DFT results

crystal & space group & functional & result \\
\hline
CdSnAs$_{2}$ & R3m & DFT-PBEsol & unit-cell volume (hexagonal axes, Z = 3) 338.7 Å³ \\
FeNiP4 & P2/m & DFT-PBEsol & unit-cell volume 77.30 Å³; number of atoms in the cell 6; volume per atom 12.88 Å³ \\
Ta2GeSi3 & P4mm & DFT-r2SCAN & unit-cell volume 89.35 Å³; number of formula units Z 1 \\
Mo5B2P & I4/mcm & SOGGA11 & unit-cell volume (32 atoms) 399.9 Å³ \\